Within SOGGA, B1 In3 N4 (P-43m) is found to have a Poisson's ratio (Hill average) of 0.305, a longitudinal speed of sound in a polycrystal of 6.368 km/s, a transverse speed of sound in a polycrystal of 3.372 km/s and an elastic Debye temperature of 485.9 K. Ir1 Nb1 O6 Pb2 (Fm-3m) was studied in BLYP, where its Poisson's ratio (Hill average) equals 0.370, its longitudinal speed of sound in a polycrystal equals 4.862 km/s, its transverse speed of sound in a polycrystal equals 2.205 km/s and its elastic Debye temperature equals 308.8 K. cubic ZrO2 (Fm-3m) was studied in r2SCAN, where its Poisson's ratio (Hill average) equals 0.304, its longitudinal speed of sound in a polycrystal equals 8.141 km/s, its transverse speed of sound in a polycrystal equals 4.318 km/s and its elastic Debye temperature equals 646.3 K. In experiments on it, the Poisson's ratio is 0.31 (cubic, 298 K). In experiments on ZrO2 (phase not stated), the longitudinal speed of sound is 7020 m/s (ceramic, sample density 5.70 g/cm3) and the transverse speed of sound is 3660 m/s (ceramic, sample density 5.70 g/cm3). Within HSE06, Al1 Cr4 Mo1 (F-43m) is found to have a Poisson's ratio (Hill average) of 0.313, a longitudinal speed of sound in a polycrystal of 7.384 km/s, a transverse speed of sound in a polycrystal of 3.851 km/s and an elastic Debye temperature of 553.9 K. LuScTi4Co6 (I4/mmm) was studied in PBEsol, where its Poisson's ratio (Hill average) equals 0.348, its longitudinal speed of sound in a polycrystal equals 5.343 km/s, its transverse speed of sound in a polycrystal equals 2.580 km/s and its elastic Debye temperature equals 361.6 K. VFe2Al (Fm-3m) was studied in PBEsol, where its Poisson's ratio (Hill average) equals 0.243, its longitudinal speed of sound in a polycrystal equals 7.898 km/s, its transverse speed of sound in a polycrystal equals 4.601 km/s and its elastic Debye temperature equals 679.3 K.